Calculated properties

Calculations on rhombohedral Sb (space group R-3m) (-2.25% biaxial strain in the (10-10) plane) with DFT-r2SCAN yield a direction-averaged Drude plasma frequency of 2.385 eV, a direction-averaged ρλ of 90.62 10⁻¹⁶ Ω m², an E_strained − E_unstrained of 5.829 meV per atom and a ⟨σ∥⟩ (tension positive) of -1.293 GPa.